Li3Si in C2/m / PBE / unit cell volume: 263.0 Å³ / number of atoms in the cell: 16
rhombohedral CaYPS in R3m / r²SCAN / unit cell volume (hexagonal axes): 280.1 Å³ / number of atoms in the cell: 12
tetragonal ordered In₀.₅Ga₀.₅Bi in P4̄m2 / PBEsol / unit cell volume: 109.7 Å³ / number of atoms in the cell: 4 / volume per atom: 27.42 Å³
Zn6S2Te3Se in P1 / r²SCAN / unit cell volume (Z = 1): 291.7 Å³ / volume per atom: 24.31 Å³
orthorhombic BaIBr in Pnma / r2SCAN+rVV10 / unit cell volume: 442.7 Å³ / number of atoms in the cell: 12
tetragonal In₂AlSb₃ in I4̄m2 / MACE-MPA-0 (machine-learned potential) / cell volume V (Z = 2): 406.1 Å³
orthorhombic La₅Pd₄S in Immm / PBEsol / unit-cell volume: 495.8 Å³ / number of atoms in the cell: 20
FeAlV2O8 in C2/m / r2SCAN+U / conventional cell volume: 272.2 Å³ / number of atoms in the cell: 24 / volume per atom: 11.34 Å³
α-WB / MACE-MPA-0 (machine-learned potential) / cell volume (Z = 8): 167.5 Å³
orthorhombic Zr₆VRu₅ in Immm / r²SCAN / unit-cell volume: 421.9 Å³ / number of atoms in the cell: 24
Ga3B2NP4 in R3m / SCAN+rVV10 / unit cell volume (hexagonal axes): 441.9 Å³ / number of formula units Z: 3 / volume per atom: 14.73 Å³
Pb2(VO)3(SeO3)5 in Pnma / r2SCAN0 / unit cell volume (112 atoms): 1636 Å³
rhombohedral MnZr₄(PO₄)₆ in R3̄ / r2SCAN+U / unit cell volume (hexagonal axes): 1496 Å³ / number of atoms in the cell: 105
monoclinic SrZn₂Cl₆ in C2/m / r²SCAN / unit cell volume (18 atoms): 511.7 Å³ / volume per atom: 28.43 Å³
orthorhombic NaNiO₂ in Pmmn / PBEsol / unit cell volume (Z = 2): 78.52 Å³ / volume per atom: 9.815 Å³
monoclinic TlUSe₂F in P2₁/m / r2SCAN+rVV10 / cell volume V (Z = 2): 280.5 Å³
monoclinic Zn₂HfMo₄N₈ in P2/m / r²SCAN / conventional cell volume (Z = 1): 156.6 Å³
rhombohedral Zr₃TaTe₈ in R3̄m / r2SCAN+D3(BJ) / cell volume (hexagonal axes): 1103 Å³ / number of atoms in the cell: 36
monoclinic In₃B₂As₄Sb in Cm / r²SCAN / unit cell volume (20 atoms): 457.0 Å³
POBr9 in P-1 / r2SCAN+D4 / volume of the unit cell: 718.3 Å³ / number of formula units Z: 2
Ag5SbSe4 in Immm / r²SCAN / volume of the unit cell: 473.8 Å³ / number of formula units Z: 2
tetragonal Zn₂Cu in P4/nmm / PBEsol / unit cell volume: 77.59 Å³ / number of formula units Z: 2
orthorhombic CoFeO₃ in Pna2₁ / r²SCAN / unit cell volume: 396.8 Å³ / number of atoms in the cell: 40 / volume per atom: 9.920 Å³
orthorhombic CoPtGa₂O₆ in Pna2₁ / r2SCAN+U / unit cell volume: 429.6 Å³ / number of atoms in the cell: 40
rhombohedral CuGePS in R3m / r²SCAN / unit-cell volume (hexagonal axes, Z = 3): 224.5 Å³
orthorhombic AuIn₂ in Pnma / PET-OMat-S (machine-learned potential) / unit cell volume (12 atoms): 283.0 Å³
CClN in I4mm / HSE06+D3 / cell volume V: 148.1 Å³ / number of formula units Z: 2
trigonal Cd₃Ga₂ in P3̄m1 / r²SCAN / unit cell volume: 110.9 Å³ / number of atoms in the cell: 5
Hf2TiMo9 in Immm / HSEsol / unit cell volume (Z = 2): 381.0 Å³
monoclinic Cu₃MnO₆ in P2₁/c / r2SCAN+U / unit cell volume (Z = 2): 192.2 Å³ / volume per atom: 9.610 Å³
monoclinic Co₈Se₃S₁₃ in Pm / r²SCAN / unit cell volume: 359.3 Å³ / number of formula units Z: 1
orthorhombic CoCuAl₁₂ in Cmmm / EAM (force field) / conventional cell volume: 444.8 Å³ / number of formula units Z: 2